Computed values

When a vertical GeI2/GeS heterostructure of monolayers is calculated with r2SCAN+rVV10 with HSE06 band edges (remark: this method failed a lab check: barrier for holes), the VBO (GeS − GeI2) is 0.789 eV.
We ran r2SCAN+rVV10 with HSE06 band edges on a vertical MoSeTe/MoTeSe heterostructure of monolayers (remark: this method failed a lab check: barrier for holes) and found that its VBO (MoTeSe − MoSeTe) is -0.683 eV.
When a vertical WSTe/PtSTe heterostructure of monolayers is calculated with r2SCAN+rVV10 with HSE06 band edges (remark: this method failed a lab check: barrier for holes), the VBO (PtSTe − WSTe) is -0.264 eV.
When a vertical LaOCl/ZrSe2 heterostructure of monolayers is calculated with r2SCAN+rVV10 with HSE06 band edges (remark: this method failed a lab check: barrier for holes), the VBO (ZrSe2 − LaOCl) is 2.05 eV.
We ran r2SCAN+rVV10 with HSE06 band edges on a vertical MoS2/InSe heterostructure of monolayers (remark: this method failed a lab check: barrier for holes) and found that its VBO (InSe − MoS2) is -0.201 eV.
When a vertical MoTe2/WSeS heterostructure of monolayers is calculated with r2SCAN+rVV10 with HSE06 band edges (remark: this method failed a lab check: barrier for holes), the VBO (WSeS − MoTe2) is -0.780 eV.
When a vertical PtSeTe/MoxW1−xSe2 (x = 0.75) heterostructure of monolayers is calculated with r2SCAN+rVV10 with HSE06 band edges (remark: this method failed a lab check: barrier for holes), the VBO (Mo0.75W0.25Se2 − PtSeTe) is -0.621 eV.
When a vertical BiOCl/In2Se3-down heterostructure of monolayers is calculated with r2SCAN+rVV10 with HSE06 band edges (remark: this method failed a lab check: barrier for holes), the VBO (In2Se3-down − BiOCl) is 2.69 eV.